When Sn2BaF10 in C2/c is calculated with r2SCAN, the gap slope with pressure is -10.4 meV/GPa, the calculated gap slope with log volume is 0.35 eV, the calculated least direct gap slope with log volume is 0.35 eV and the hydrostatic bulk modulus is 33.4 GPa.

When InGa3P4 in Pm (at 6 GPa) is calculated with WC, the volume is 20 Å³/atom.